First-principles data

1. Heusler TiFe2Ga: DFT (PBEsol) total magnetic moment 0.88 μB/formula unit
2. La2Ti4O11 [#176]: r2SCAN meta-GGA magnetic moment 0.00 μB/formula unit